Calculated properties

CaSb2S3O (space group Cm)
functional: SevenNet-l3i5 (machine-learned potential)
lowest optical phonon at the zone centre (negative if imaginary): -109.2 cm⁻¹

Ba2GaMoO6 (space group I4/mmm)
functional: r2SCAN+U
quadrupole coupling size (Ga): 18.4 MHz
highest NQR line (Ga): 9.22 MHz
field gradient Vzz (Mo): 3.97 ×10²¹ V/m²
field gradient's asymmetry (Mo): 0.00
quadrupole coupling size (Mo): 2.11 MHz
highest NQR line (Mo): 0.633 MHz

Al3AsSb2 (space group P3m1), external pressure of 1 GPa
functional: HSE06
volume: 27 Å³ per atom

C4H16Fe3N4Se4 (space group C2/c)
functional: r2SCAN+rVV10
elastic constant (C46): -2.9 GPa

La2Y3Rh2 (space group C2/m)
functional: r2SCAN
magnetic moment: 0.0 μB per atom

amorphous Zr36Al26La26Ti12 oxide
functional: r2SCAN+rVV10
remark: a learned potential made the glass
density: 5.04 g/cm³

CuGa4AlTe8 (space group P-42m), under uniaxial strain of +1.5% in the [001] direction
functional: PET-OMat-S (machine-learned potential)
energy relative to the unstrained cell: 0.706 meV/atom
uniaxial stress, positive in tension: 0.486 GPa

La2AgSi3 (space group P-6m2), (11-20) slab, slab thickness = 8.4 Å
functional: PBEsol
work function: 3.7 eV

Ca2PtIrN2 (space group Pmmm)
functional: r2SCAN
bulk modulus: 123 GPa

Y5S4 (space group R-3m)
functional: r2SCAN
elastic constant (C11): 133 GPa
elastic constant (C12): 52.3 GPa
elastic constant (C13): 65.3 GPa
elastic constant (C33): 130 GPa

VF4 (space group Pnnm)
functional: r2SCAN+U+rVV10
electron effective mass: 9.10 electron masses

U3Sb4 (space group I-43d)
functional: r2SCAN+rVV10
site moments (Sb): -0.04 μB

Mg2PtGa (space group F-43m)
functional: r2SCAN
computed band gap: 0.0 eV

LaMg2Bi2 (space group Cmcm)
functional: r2SCAN+rVV10
band centre from the Fermi level (filled shells, Bi 6p): -2.72 eV

pyrite-type MgTe2
functional: r2SCAN+rVV10 and r2SCAN
strongest infrared line: 210 cm-1
strongest infrared line's intensity: 483 km/mol
total infrared intensity: 857 km/mol
highest polar longitudinal frequency: 255 cm-1

PbTa3(PO4)6 (space group R3)
functional: r2SCAN
magnetic moment: 0.0 μB per atom

LiTa3O8 (space group P21/c), mobile electrons
functional: r2SCAN+SOC
highest power factor over relaxation time (300 K): 5.4 ×10¹⁰ W/(m K² s)
highest power factor over relaxation time (600 K): 8.0 ×10¹⁰ W/(m K² s)
highest power factor over relaxation time (900 K): 9.0 ×10¹⁰ W/(m K² s)

Cs2CeSc2Se6 (space group C2/m)
functional: r2SCAN+rVV10
bulk over shear modulus: 1.89
longitudinal sound speed: 3.57 km/s
transverse sound speed: 1.99 km/s
mean sound speed: 2.22 km/s
Debye temperature: 208 K
minimum lattice thermal conductivity: 0.42 W/(m K)

Ta2O5 (100) on top of K3P (0001)
functional: r2SCAN+rVV10
work of separation: 0.61 J/m²
shortest distance across: 2.64 Å
interface dipole: 2.14 eV

ZnMn3O7 (space group R-3)
functional: r2SCAN+U
remark: without LO-TO splitting
highest zone-center phonon: 708 cm⁻¹

Mg (10-10) on top of Pt2Ge3 (100)
functional: r2SCAN+rVV10
shortest distance across: 2.53 Å

NaHg2O2I (space group P6222)
functional: r2SCAN
energy above hull: 0.0 meV/atom
cohesive energy: 2.31 eV/atom
density: 7.40 g/cm³
formation energy with spin-orbit coupling: -0.828 eV/atom

W5Si3 on F-terminated diamond(001)
functional: r2SCAN
interface energy: -2.11 J/m²

Pd2Pt2Cu (space group Immm)
functional: r2SCAN
field gradient Vzz (Pd): 1.35 ×10²¹ V/m²
field gradient's asymmetry (Pd): 0.95
quadrupole coupling size (Pd): 21.6 MHz
highest NQR line (Pd): 5.75 MHz
field gradient Vzz (Cu): -0.82 ×10²¹ V/m²
field gradient's asymmetry (Cu): 0.87